First-principles data

According to r2SCAN+rVV10, Gd2SnI2 (P-3m1) has a unit cell volume (Z = 1) of 179.8 Å³ and a volume per atom of 35.97 Å³.
According to rev-vdW-DF2, InAl4GaSe5S (Cm) has a volume of the conventional unit cell (Z = 2) of 606.1 Å³.
According to HSE06, Be2Zn3Se3TeS (Cm) has a volume of the conventional unit cell (Z = 2) of 419.1 Å³.
According to AM05, KRbAuBr3Cl (Pm) has a volume of the unit cell (Z = 1) of 245.7 Å³.
At the r2SCAN level, Sr2NiCuGe4 (Amm2) shows a cell volume (16 atoms) of 323.4 Å³.
According to r2SCAN, In3NPAs (Cm) has a volume of the unit cell of 271.6 Å³ and a number of atoms in the cell of 12.
At the PBE+D3(BJ) level, In3Ga3S2Se4 (Cm) shows a unit-cell volume of 617.9 Å³, a number of formula units Z of 2 and a volume per atom of 25.75 Å³.
According to optB86b-vdW, Sr3Ir (Cmcm) has a cell volume V of 557.6 Å³, a number of atoms in the cell of 16 and a volume per atom of 34.85 Å³.
According to MS-PBEl, MgZr3N (Pm-3m) has a unit cell volume (5 atoms) of 92.58 Å³.
At the r2SCAN+rVV10 level, Ca2Si2I (R-3m) shows a unit cell volume (hexagonal axes, Z = 3) of 375.0 Å³.
According to optB88-vdW, Tl3Cd2Cl7 (I4/mmm) has a conventional cell volume (Z = 2) of 717.2 Å³.
According to LAK, YTe3 (Cmcm) has a unit cell volume of 519.0 Å³, a number of formula units Z of 4 and a volume per atom of 32.44 Å³.